Pm-3n Nb3Sn(111) on P-3m1 SrZn2As2(0001) by r2SCAN+rVV10 (remark: this method failed a lab check: work of separation) → work of separation 2.71 J/m²
Pd12ScSn3 (space group P4/mmm, tetragonal) by r²SCAN → mean Bader basin volume (Sc) 9.9 Å³, mean Bader basin volume (Pd) 16.6 Å³, mean Bader basin volume (Sn) 15.5 Å³
Fe2O24P6TeV3 (space group P1, triclinic) by HSE → sizes of the largest moments within atomic spheres (Fe) 3.54 μB, sizes of the largest moments within atomic spheres (V) 1.54 μB
AgRhRuZr (space group F-43m, cubic) by PET-OMat-S (machine-learned potential) → lowest optical phonon at the zone centre (negative if imaginary) 126.5 cm⁻¹
BiLuO3 (space group Pnma, orthorhombic), fluorine incorporated on the oxygen sublattice, 8d (0.18, 0.56, 0.67), at the defect's most favourable chemical potentials by r2SCAN with HSE06 band edges (remark: further charges may be stable) → formation energy with Fermi level at valence band top (charge +1) -1.46 eV
Cs2Mn3Te4 (space group Ibam) by r2SCAN + spin-orbit coupling → magnetic anisotropy constant 0.32 MJ/m³, magnetic anisotropy energy 0.21 meV per magnetic atom
C4TaTi3 (space group Pm-3m, cubic) by r²SCAN → phonon energy below which half of the resistivity at 77 K lies 19 meV
In2Se5 (space group Cc, monoclinic), conduction electrons by HSE06 + spin-orbit coupling → Seebeck coefficient at 300 K (doping 1e+18 per cm³) -351 μV/K, Seebeck coefficient at 300 K (doping 1e+19 per cm³) -168 μV/K, Seebeck coefficient at 300 K (doping 1e+20 per cm³) -55 μV/K
Al4Co4La3 (space group I-43m, cubic) by r²SCAN (remark: With all its spins parallel, the crystal lies 27 meV per spin above this order in r2SCAN, which is far less than in the model. So its spins don't follow the model, and none of these values can be relied on) → Curie Weiss temperature -335 K
hexagonal Ta2AlC (0001) on a tetragonal ZnGa2Se4 (100) substrate, coincidence cell 2 by r2SCAN+rVV10 (remark: this method failed a lab check: work of separation) → work of separation 2.21 J/m²
Ag2CaS4Si (space group I222, orthorhombic) by HSE → theoretical band gap 1.5 eV
NbTl/a-Al2O3 interface by r2SCAN with HSE06 band edges (remark: a learned potential made the glass; doubtful) → hole barrier 4.078 eV
BaNiGe (space group Pnma) by r²SCAN → mean Bader charge (Ba) 1.23 e, mean Bader charge (Ni) -0.44 e, mean Bader charge (Ge) -0.79 e
PtGaSi (space group P4/nmm), (100) surface, 10.2 Å film by HSE → work function 4.7 eV
amorphous Al73La16Ti11 oxide by r2SCAN+rVV10 (remark: a learned potential made the glass) → mean Born charge (Al) 2.84 e, mean Born charge (La) 4.01 e, mean Born charge (O) -2.05 e, mean Born charge (Ti) 4.29 e
CuI2O2Sr2 (space group I4/mmm, tetragonal) by r²SCAN → Neel temperature 185 K, mean field temperature 381 K, Curie Weiss temperature -263 K, magnon bandwidth 433 meV, fastest magnon speed 140 km/s
CaO6Pt3 (space group Cmmm, orthorhombic), temperature: 300, mass of: Pt, mass: 75.0 by Boltzmann equation in r2SCAN, with Pt's mass set to 75 → mean lattice thermal conductivity at 300 K by the Boltzmann equation in r2SCAN, with one element's mass changed 44.12 W/(m K), lattice thermal conductivity in its best direction at 300 K by the Boltzmann equation in r2SCAN, with one element's mass changed 52.25 W/(m K), lattice thermal conductivity in its worst direction at 300 K by the Boltzmann equation in r2SCAN, with one element's mass changed 38.02 W/(m K), ratio of the best direction's lattice thermal conductivity to the worst's at 300 K by the Boltzmann equation in r2SCAN, with one element's mass changed 1.37, mean lattice thermal conductivity with one isotope of each element at 300 K by the Boltzmann equation in r2SCAN, with one element's mass changed 44.63 W/(m K), mean width of the phonons, as a share of their frequency, at 300 K by the Boltzmann equation in r2SCAN, with one element's mass changed 0.55 %
CaO5Sc3 (space group Cmcm, orthorhombic) by r²SCAN → contrast of the reflectance between polarisations at 633 nm 44 points, mean ε2 of the transitions between bands from 800 to 2500 nm 8.7, mean absorption of a small sphere in water from 700 to 1350 nm 30.0 μm² per μm³, mean absorption of a small sphere in water from 400 to 700 nm 5.2 μm² per μm³
AsMgPSi (space group I2_12_12_1, orthorhombic) by GGA-PBEsol → mean electron mass 0.34 electron masses
C6H2ClLi2N9 (space group P1, triclinic) by HSE → theoretical band gap 3.8 eV
Ti2GaSb3 (space group P-4m2) by r²SCAN → states at the Fermi level per eV per atom of its element (Ti 3d) 0.84, states at the Fermi level per eV per atom of its element (Ga 4s) 0.039, states at the Fermi level per eV per atom of its element (Ga 4p) 0.20, states at the Fermi level per eV per atom of its element (Sb 5s) 0.008, states at the Fermi level per eV per atom of its element (Sb 5p) 0.16
Cu(C4H4N2)(SCN) (space group P2_1, monoclinic) by r2SCAN+rVV10 and r2SCAN (remark: signs depend on the cell's orientation) → piezoelectric stress coefficient (e14) -0.06 C/m², piezoelectric stress coefficient (e16) 0.04 C/m², piezoelectric stress coefficient (e21) 0.04 C/m², piezoelectric stress coefficient (e22) 0.25 C/m², piezoelectric stress coefficient (e23) 0.09 C/m², piezoelectric stress coefficient (e25) 0.01 C/m²
Br2H2U (space group C2/m, monoclinic) by HSE → theoretical band gap 2.6 eV
AgAl2AuO4 (space group P-6m2, hexagonal), P = 5 GPa by GGA-PBEsol → lowest optical phonon at the zone centre (negative if imaginary) 57.14 cm⁻¹, mean lattice thermal conductivity at 300 K 46.04 W/(m K), lattice thermal conductivity across the c axis at 300 K 53.94 W/(m K), lattice thermal conductivity along the c axis at 300 K 30.25 W/(m K), mean lattice thermal conductivity at 300 K with a single isotope of each element 46.37 W/(m K)
NiTiZr2 (space group P4mm, tetragonal) by r²SCAN → reflectance (450 nm) 52 %, reflectance (550 nm) 61 %, reflectance (633 nm) 66 %, reflectance (650 nm) 66 %
PtRhSn2Zn3 (space group P6_3/mmc, hexagonal) by r2SCAN, for the best-conducting or the mean polarisation (remark: above a zero of ε1 at 2.33 eV that is too damped to count) → energy of the lowest plasmon for the best-conducting or the mean polarisation 13.92 eV
Ba2O7Ta2 (space group C2/m, monoclinic) by r²SCAN → mean electron mass 0.55 electron masses
MgPb3S4 (space group P4/mmm, tetragonal), +3% (001) biaxial strain by MACE-MPA-0 (machine-learned potential) → energy relative to the unstrained cell 14.96 meV/atom, mean in-plane stress, positive in tension 2.915 GPa
C14H14N2O (space group P-1, triclinic) by r2SCAN+rVV10 shifted to the HSE06 gap → refractive index at 589 nm (nearly perpendicular to the bc plane) 1.57, refractive index at 589 nm (at 40° from b) 2.06, refractive index at 589 nm (at 48° from c) 2.26
OSc2Sn2Ti2 (space group I4/mmm, tetragonal) by r²SCAN → field gradient Vzz (Sc) -0.85 ×10²¹ V/m², field gradient's asymmetry (Sc) 0.14, quadrupole coupling size (Sc) 4.50 MHz, highest NQR line (Sc) 0.963 MHz, field gradient Vzz (Ti) -1.92 ×10²¹ V/m², field gradient's asymmetry (Ti) 0.67
Bi3O7W (space group P1, triclinic) by r2SCAN+U → volume 15 Å³ per atom
diamond cubic Si (space group Fd-3m), In on Si's site next to interstitial Cr by HSE → net spin moment (charge +1) 4 μB, net spin moment (charge 0) 5 μB